Calculated properties

| crystal | space group | case | functional | remark | result |
|---|---|---|---|---|---|
| Zr4FePd | P4/mcc, No. 124 | - | r2SCAN + spin-orbit coupling | - | magnetic anisotropy constant 0.15 MJ/m³; magnetic anisotropy energy 0.11 meV per magnetic atom |
| NdGeSi | Cmcm | - | r2SCAN | - | formation energy -0.55 eV/atom |
| KRa4F10 | I4/m | - | r2SCAN | - | magnetic moment 0.07 μB/atom |
| Hf3ZrO | C2/m, No. 12 | (001) surface | r2SCAN | - | adsorption energy of whole NH3 in r2SCAN -1.07 eV |
| Sr3Co2RuO9 | P1 | - | r2SCAN+U | - | log moment slope with log volume 0.33; hydrostatic bulk modulus 148 GPa |
| Cd5TeS4 | I-4m2, No. 119 | Cd vacancy (V_{Cd}), Wyckoff position 4e at (0, 0, 0.19) | r2SCAN+rVV10 with HSE06 band edges | further charges may be stable | transition level above valence band (-1/-2) 1.21 eV; transition level below conduction band (-1/-2) 0.17 eV |
| Cu2CoTi3S8 | R-3m, No. 166 | - | r2SCAN | - | resistivity times mean free path along worst axis 54.5 ×10⁻¹⁶ Ω m²; spin polarisation of current 78 % |
| SnRuGe | F-43m, No. 216 | - | AM05 | - | lowest optical phonon at the zone centre (negative if imaginary) 134.6 cm⁻¹ |
| YAg6Zn6 | Immm, No. 71 | - | r2SCAN | - | magnetic moment 0.00 μB/atom |
| CoMn2Ti2S8 | C2/m | - | r2SCAN | - | magnetisation 0.46 T; spin polarisation at Fermi level 100 % |
| CuPdTe4 | P2/m, No. 10 | - | r2SCAN+rVV10 | - | interband ε2 (3 eV) 6.3; interband ε2 (5 eV) 5.7 |
| HfZrSi2O8 | I-4m2, No. 119 | - | r2SCAN | - | strongest Raman line 1018 cm-1; strongest Raman line percent of area 33; strongest Raman line efficiency 80 ×10⁻⁹ per cm per sr; total Raman efficiency 240 ×10⁻⁹ per cm per sr; mean electronic permittivity 3.79 |
| Ag3Sn2Si3P6 | I-43m, No. 217 | electron transport | r2SCAN + spin-orbit coupling | The undoped crystal's own electrons and holes change the coefficient by 10 μV/K or more up to 10¹⁹ per cm³ at 600 K and up to 10²⁰ at 900 K, and the second set's often at heavier doping and lower temperature too. Those values hang on the gap, and on giving electrons and holes the same relaxation time. r2SCAN usually makes a gap too narrow. HSE06 gives these bands a gap of 0.49 eV | Seebeck coefficient at 900 K (doping 1e+18 per cm³) -12 μV/K; Seebeck coefficient at 900 K (doping 1e+19 per cm³) -40 μV/K; Seebeck coefficient at 900 K (doping 1e+20 per cm³) -192 μV/K; Seebeck coefficient at 900 K (doping 1e+21 per cm³) -125 μV/K |
| Sc3Cu2Ag | P4/mmm, No. 123 | - | r2SCAN | - | states at the Fermi level per eV per atom of its element (Sc 3d) 0.83; states at the Fermi level per eV per atom of its element (Cu 3d) 0.11; states at the Fermi level per eV per atom of its element (Ag 4d) 0.057 |
| RbKAg2(NO3)2F2 | Imm2, No. 44 | - | r2SCAN | - | density 3.79 g/cm³; cohesive energy 3.61 eV/atom |
| V2Fe3Al3 | Immm, No. 71 | - | r2SCAN | - | mean Bader basin volume (V) 11.8 Å³; mean Bader basin volume (Fe) 17.8 Å³; mean Bader basin volume (Al) 8.6 Å³ |
| PaPu6O12 | R-3, No. 148 | - | r2SCAN | - | magnetic moment 1.53 μB/atom |
| MgIr2In | Fm-3m, No. 225 | - | HSEsol | - | theoretical band gap 0.00 eV |
| TiRh4In3 | I4/mmm, No. 139 | (101) surface, terminated by a half-occupied layer of In over Rh | r2SCAN | - | tensile surface stress averaged over directions 3.5 N/m |
| Be2Si2As3P | C2, No. 5 | Si on the Be site (Si_{Be}), Δμ at the growth limit of lowest defect ΔH_f | r2SCAN with HSE06 band edges | further charges may be stable | formation energy with Fermi level at valence band top (charge +2) -0.43 eV; formation energy with Fermi level at valence band top (charge +1) 0.96 eV; formation energy with Fermi level at valence band top (charge 0) 2.39 eV |
| YRhWO6 | P-31c, No. 163 | - | r2SCAN | - | density 7.51 g/cm³; energy above competing phases 202 meV/atom; cohesive energy 6.07 eV/atom |
| KHg2O2I | P6222, No. 180 | - | r2SCAN+rVV10 | without LO-TO splitting | highest zone-center phonon 644 cm-1 |
| Mg3HgS4 | P-43m, No. 215 | Li substituting for Hg (Li_{Hg}), Δμ at the growth limit of lowest defect ΔH_f | r2SCAN with HSE06 band edges | - | formation energy with Fermi level at valence band top (charge +1) 0.96 eV; formation energy with Fermi level at valence band top (charge 0) 1.13 eV; formation energy with Fermi level at valence band top (charge -1) 2.00 eV |
| YBiO4 | I41/amd, No. 141 | - | PBEsol | - | volume 15.4 Å³/atom |
| Ti2CoNi | Amm2, No. 38 | - | r2SCAN | - | mean Bader basin volume (Ti) 10.1 Å³; mean Bader basin volume (Co) 16.7 Å³; mean Bader basin volume (Ni) 16.3 Å³ |
| Y7In2Se3 | C2/m | +3% biaxial strain in the (001) plane | PET-OMAD-S (machine-learned potential) | - | volume 27.0 Å³/atom |
| K3InPa2Te6 | C2/m, No. 12 | - | r2SCAN+rVV10 | - | sizes of spin moments (with spin-orbit coupling, Pa) 0.95 μB |
| Ta5Cu | Cmmm, No. 65 | - | r2SCAN | - | mean Bader basin volume (Ta) 17.4 Å³; mean Bader basin volume (Cu) 15.4 Å³ |
| ZnPb2HgS4 | P-42m, No. 111 | - | HSE06 | - | formation energy -0.42 eV/atom |
| CuInTeS | I212121, No. 24 | - | r2SCAN+rVV10 | - | mean Bader basin volume (Cu) 15.5 Å³; mean Bader basin volume (In) 21.5 Å³; mean Bader basin volume (Te) 36.7 Å³; mean Bader basin volume (S) 26.8 Å³ |
| ZrSn2S3Se3 | P3m1, No. 156 | +1.5% axial strain in the [11-20] direction | r2SCAN+D3(BJ) | - | theoretical smallest direct gap 1.533 eV |
| Ga2AlN3 | Imm2, No. 44 | Ga vacancy (V_{Ga}) | r2SCAN with HSE06 band edges | - | emission width at 300 K (electron capture at charge 0) 0.38 eV |